C₂H₈Br₃CuNO (space group P1̄) | r2SCAN+rVV10 | entropy of lattice vibrations at 50 K: 51 J/(mol K) | entropy of lattice vibrations at 100 K: 120 J/(mol K) | entropy of lattice vibrations at 200 K: 221 J/(mol K) | entropy of lattice vibrations at 298 K: 293 J/(mol K) | entropy of lattice vibrations at 600 K: 448 J/(mol K) | entropy of lattice vibrations at 1000 K: 594 J/(mol K)
Mg3Ni2PdGa3 (space group P-6) | PBEsol+DMFT | Sommerfeld coefficient γ: 9.657 mJ/(mol K²)
HfMoGe (space group Pnma) | r2SCAN | energy above the hull (EAH): 0.0 meV per atom | cohesive energy per atom: 5.88 eV/atom | N(E_F): 0.36 per eV per atom | band-structure Sommerfeld coefficient γ_band: 2.58 mJ/(mol K²) | density ρ: 11.25 g cm⁻³ | formation energy per atom including spin-orbit coupling: -0.596 eV/atom
Sc₂Au₁₇ (space group R3̄m) | r2SCAN | energy above the hull (EAH): 195 meV per atom | cohesive energy per atom: 3.60 eV/atom | N(E_F): 0.39 per eV per atom | band-structure Sommerfeld coefficient γ_band: 17.5 mJ/(mol K²) | density ρ: 15.5 g cm⁻³ | formation energy per atom including spin-orbit coupling: -0.119 eV/atom
V₃Co₅ (space group Cmmm) | r2SCAN | energy above the hull (EAH): 70 meV per atom | cohesive energy per atom: 4.75 eV/atom | N(E_F): 0.67 per eV per atom | band-structure Sommerfeld coefficient γ_band: 12.64 mJ/(mol K²) | density ρ: 8.10 g cm⁻³
La₂Cu₃InSn₄ (space group P4̄m2) | r2SCAN | energy above the hull (EAH): 35 meV per atom | cohesive energy per atom: 3.96 eV/atom | N(E_F): 0.16 per eV per atom | band-structure Sommerfeld coefficient γ_band: 3.8 mJ/(mol K²) | density ρ: 7.66 g cm⁻³ | formation energy per atom including spin-orbit coupling: -0.464 eV/atom
Mn₂NiSi (space group F4̄3m) | r2SCAN | energy above the hull (EAH): 124 meV per atom | cohesive energy per atom: 4.24 eV/atom | N(E_F): 0.61 per eV per atom | band-structure Sommerfeld coefficient γ_band: 5.76 mJ/(mol K²) | density ρ: 6.80 g cm⁻³
TiTe (space group P6̄m2) | PBEsol+DMFT | Sommerfeld coefficient γ: 1.410 mJ/(mol K²)
Ca₅CdPb₃ (space group P6₃/mcm) | r2SCAN | energy above the hull (EAH): 38 meV per atom | cohesive energy per atom: 2.83 eV/atom | N(E_F): 0.67 per eV per atom | band-structure Sommerfeld coefficient γ_band: 14.22 mJ/(mol K²) | density ρ: 5.71 g cm⁻³ | formation energy per atom including spin-orbit coupling: -0.640 eV/atom
CaNi₂P₄ (space group I4/mmm) | r2SCAN | energy above the hull (EAH): 40 meV per atom | cohesive energy per atom: 4.25 eV/atom | N(E_F): 0.25 per eV per atom | band-structure Sommerfeld coefficient γ_band: 4.13 mJ/(mol K²) | density ρ: 4.09 g cm⁻³
LaNiAuGe₂ (space group P4/nmm) | r2SCAN | energy above the hull (EAH): 0.0 meV per atom | cohesive energy per atom: 4.68 eV/atom | N(E_F): 0.36 per eV per atom | band-structure Sommerfeld coefficient γ_band: 4.25 mJ/(mol K²) | density ρ: 9.57 g cm⁻³ | formation energy per atom including spin-orbit coupling: -0.732 eV/atom
MoNi4Ru (space group Cmcm) | r2SCAN | energy above the hull (EAH): 42 meV per atom | cohesive energy per atom: 5.09 eV/atom | N(E_F): 0.70 per eV per atom | band-structure Sommerfeld coefficient γ_band: 9.84 mJ/(mol K²) | density ρ: 10.22 g cm⁻³
CaLaAuZn (space group F4̄3m) | r2SCAN | energy above the hull (EAH): 31 meV per atom | cohesive energy per atom: 3.31 eV/atom | N(E_F): 0.64 per eV per atom | band-structure Sommerfeld coefficient γ_band: 6.00 mJ/(mol K²) | density ρ: 7.26 g cm⁻³ | formation energy per atom including spin-orbit coupling: -0.597 eV/atom
SrPdIn₄ (space group Cmcm) | a learned potential, harmonic, on a structure that the potential relaxed and DFT didn't | edge ratio ν_high/ν_low of the lowest-lying vibrational band gap predicted by an ML potential (1 for a gapless spectrum): 1 | E_ZP (ML potential): 19.4 meV per atom | MLIP vibrational entropy S_vib at 298 K: 267.6 J/(mol K)
Cu6Sn5 with Pt on 1 of 12 Cu sites | r2SCAN | volume change relative to the constituent elements: -6.01 % | enthalpy of formation from the elements: -0.1004 eV/atom | formation energy relative to competing phases: 0.0085 eV/atom
LaRhGa₅ (space group P4/mmm) | PBEsol+DMFT | Sommerfeld coefficient γ: 4.935 mJ/(mol K²)